Simulation summary

With r2SCAN, we obtain for ZrCoZn2 in I4/mmm a unit-cell volume (Z = 2) of 119.4 Å³. With r2SCAN+U, we obtain for HgNi3O4 in P-3m1 a unit cell volume (8 atoms) of 86.80 Å³. Calculations on NaLiSiS3 in Cc with r2SCAN yield a cell volume V (24 atoms) of 519.1 Å³. Calculations on MgV4GaC2 in P-6m2 with PET-OMAD-S (machine-learned potential) yield a unit cell volume of 97.58 Å³ and a number of formula units Z of 1. With PBE, we obtain for Lu2Ni21B6 in Fm-3m a unit cell volume of 1195 Å³ and a number of atoms in the cell of 116. With r2SCAN, we obtain for Ti5Sb6 in P-31c a unit cell volume (22 atoms) of 511.7 Å³ and a volume per atom of 23.26 Å³. With PBE, we obtain for fluorite PaO2 a unit-cell volume of 162.2 Å³ and a number of atoms in the cell of 12. Calculations on ScNp2O6 in Immm with r2SCAN yield a unit cell volume (Z = 2) of 219.4 Å³. Calculations on TaNbSe2Te2 in P3m1 with PBE+D3(BJ) yield a unit cell volume of 141.1 Å³ and a number of formula units Z of 1. Calculations on SOF2 in Pca2_1 with r2SCAN+D3(BJ) yield a volume of the unit cell of 264.0 Å³ and a number of formula units Z of 4. Calculations on CdBiO2I in I4mm with r2SCAN+D4 yield a volume of the conventional unit cell of 205.4 Å³, a number of atoms in the cell of 10 and a volume per atom of 20.54 Å³. Calculations on LaAu in Pm-3m with PET-OMAD-S (machine-learned potential) yield a volume of the unit cell (Z = 1) of 51.80 Å³. With r2SCAN+U, we obtain for Cr3F7 in P-1 a unit cell volume of 129.1 Å³ and a number of formula units Z of 1. Calculations on NbMo2Se2Te4 in P3m1 with rVV10 yield a unit cell volume of 233.7 Å³ and a number of atoms in the cell of 9. With PBE+D3(BJ), we obtain for WS2 in P-3m1 a unit cell volume (Z = 1) of 51.84 Å³. Calculations on In4TeS3 in Pm with PET-OMAD-S (machine-learned potential) (remark: doubtful: it relaxed to a cell whose proportions differ from the given one's by over 8%) yield a unit cell volume of 202.6 Å³ and a number of atoms in the cell of 8. With TM, we obtain for HfZr3C in Pm-3m a unit cell volume of 96.79 Å³ and a number of formula units Z of 1. With r2SCAN, we obtain for PdAu2Sn4 in R-3m a cell volume (hexagonal axes, 21 atoms) of 483.8 Å³. Calculations on RuIrTeO6 in P2_1/c with r2SCAN+rVV10 yield a conventional cell volume (Z = 4) of 407.5 Å³. Calculations on ZnBi2O6 in P-31m with MACE-MPA-0 (machine-learned potential) yield a unit-cell volume (9 atoms) of 121.7 Å³. Calculations on CsBiF6 in R-3 with PBEsol yield a volume of the conventional unit cell (hexagonal axes, 24 atoms) of 461.4 Å³ and a volume per atom of 19.23 Å³. With PBEsol, we obtain for MgHfO3 in P4mm a unit cell volume of 67.87 Å³ and a number of formula units Z of 1. Calculations on Co2NiSi6 in P-3m1 with optB88-vdW yield a unit cell volume of 117.2 Å³ and a number of atoms in the cell of 9. With r2SCAN+U, we obtain for Na2Mn2As2O7(AsO4) in P1 a volume of the conventional unit cell of 255.8 Å³, a number of atoms in the cell of 18 and a volume per atom of 14.21 Å³. With PBEsol, we obtain for In3Al2Sb5 in Imm2 a unit-cell volume of 645.3 Å³ and a number of formula units Z of 2. With SevenNet-0 (machine-learned potential), we obtain for LaFe2SbO6 in R32 (remark: not the ground state) a volume of the unit cell (hexagonal axes, 30 atoms) of 365.2 Å³. With r2SCAN, we obtain for CoIrNi2Cu8 in I4/mmm a cell volume V of 276.4 Å³ and a number of formula units Z of 2. Calculations on Pb3S2BrCl in Cm with HSE06 yield a conventional cell volume (Z = 2) of 466.9 Å³. With PET-MAD-S 1.6 (machine-learned potential), we obtain for TaRh3 in P63/mmc a unit cell volume (Z = 2) of 115.9 Å³. Calculations on HfSiTe4 in Cmc2_1 with HSE06+D3 yield a cell volume of 636.7 Å³ and a number of atoms in the cell of 24. Calculations on Sc2YAlO6 in R3 with PBE yield a unit cell volume (hexagonal axes) of 353.1 Å³ and a number of formula units Z of 3. Calculations on ZrSe2 in Fd-3m with r2SCAN yield a unit-cell volume (Z = 16) of 1280 Å³.